| Formula | Symmetry | Theory | Result |
|---|---|---|---|
| SnTlAs2 | R-3m, rhombohedral | r2SCAN | unit cell volume (hexagonal axes) 294.0 Å³; number of formula units Z 3 |
| LiRbBr2 | Immm, orthorhombic | r2SCAN | cell volume 506.4 Å³; number of formula units Z 4; volume per atom 31.65 Å³ |